| formula | symmetry | theory | remark | m_e* [m₀] | experimental value |
|---|---|---|---|---|---|
| RbSH·H2O | Cmc21, orthorhombic | r2SCAN+rVV10 | - | 0.42 | - |
| KCuZrCl6 | P-31c | r2SCAN+rVV10 | - | 8.40 | - |
| C6H8O4 | P-1 | r2SCAN+rVV10 | doubtful | 3.42 | - |
| Zn3AsCl2I | Pm, monoclinic | DFT (PBEsol) | - | 0.19 | - |
| Tl2HgBe2F8 | R-3m | r2SCAN+rVV10 | - | 2.30 | - |
| Ba2NiZrS5 | Cmc21, orthorhombic | r2SCAN+rVV10 | - | 0.64 | - |
| GaAl4AsSb4 | Imm2, orthorhombic | optPBE-vdW | - | 0.08 | - |
| CsBiBe2Cl8 | R-3, rhombohedral | r2SCAN+rVV10 | - | 4.10 | - |
| Na4AgBr5 | R-3m, rhombohedral | r2SCAN+rVV10 | - | 0.40 | - |
| CuMn2O6 | P-31m, trigonal | r2SCAN+U+rVV10 | - | 2.90 | - |
| ZrSi5N8 | I-4, tetragonal | DFT (PBEsol) | - | 1.01 | - |
| C3H5N3O4S | P-1, triclinic | r2SCAN+rVV10 | - | 5.50 | - |
| TlCe(CO3)2 | C2/c, monoclinic | r2SCAN+U | - | 38.00 | - |
| BeCdGeO4 | I-4 | DFT (PBEsol) | - | 0.31 | - |
| Li9BiSb2 | Immm, orthorhombic | HSE06 hybrid DFT | doubtful | 0.34 | - |
| Pb2Y2O7 | Fd-3m, cubic | r2SCAN meta-GGA | - | 0.35 | - |
| Cu2In2SeS3 | C2, monoclinic | r2SCAN meta-GGA | doubtful: the gap is so narrow that the bands may be inverted | 0.06 | - |
| Cu2ZnGeS3Te | Cm | HISS+SOC | doubtful | 0.20 | - |
| SrZnSbI | R-3m, rhombohedral | r2SCAN+rVV10 | - | 0.10 | - |
| K2Na2Cd4BiAs3 | I4mm | LAK | - | 0.06 | - |
| CuIn4AlSe8 | P-42m, tetragonal | r2SCAN+D3(BJ)-ATM | - | 0.14 | - |
| Ca2Bi2O7 | P-1 | r2SCAN meta-GGA | - | 0.35 | - |
| BaLuHO2 | P3221, trigonal | r2SCAN meta-GGA | - | 1.90 | - |
| AlHS | Pnnm, orthorhombic | r2SCAN+rVV10 | - | 0.51 | - |
| RbNiCr2O8 | P-3, trigonal | r2SCAN+U | - | 9.90 | - |
| ScGa4N5 | I-4m2, tetragonal | DFT-LDA | - | 0.23 | - |
| Ba4CaH10 | R-3m, rhombohedral | r2SCAN meta-GGA | - | 0.59 | - |
| rhombohedral Bi2Te3 | - | r2SCAN+rVV10 | - | 0.17 | electron mass = 0.58 m_e (tetradymite, density-of-states) |
| AsS2 | C2/m, monoclinic | rev-vdW-DF2 | - | 0.45 | - |
| C5H15Cl2NPW | P-1, triclinic | r2SCAN+rVV10 | - | 5.80 | - |
| BeZn3Se2Te2 | Pmm2, orthorhombic | SG4 | - | 0.13 | - |
| Sr5RhCl5 | C2/m, monoclinic | r2SCAN+rVV10 | - | 2.60 | - |